Simulation summary

## K₄Zr₅O₁₂ (P-3m1)
r2SCAN results
Pugh ratio (K/G): 2.33
speed of sound (longitudinal): 7.11 km/s
transverse acoustic velocity: 3.72 km/s
mean sound velocity vm: 4.16 km/s
Debye temperature: 506 K
κL,min: 1.4 W/(m K)

## Ba2TaN3 (Cmcm)
r2SCAN results
Pugh ratio (K/G): 2.69
speed of sound (longitudinal): 4.23 km/s
transverse acoustic velocity: 2.11 km/s
mean sound velocity vm: 2.37 km/s
Debye temperature: 255 K
κL,min: 0.62 W/(m K)

## C₁₂H₃₆AgBiI₁₂N₄ (P-1)
r2SCAN+rVV10 results
Pugh ratio (K/G): 2.04
speed of sound (longitudinal): 2.53 km/s
transverse acoustic velocity: 1.38 km/s
mean sound velocity vm: 1.54 km/s
Debye temperature: 186 K
κL,min: 0.49 W/(m K)

## ZnIn2SnO6 (R3)
r2SCAN results
Pugh ratio (K/G): 2.67
speed of sound (longitudinal): 5.96 km/s
transverse acoustic velocity: 2.98 km/s
mean sound velocity vm: 3.34 km/s
Debye temperature: 434 K
κL,min: 1.3 W/(m K)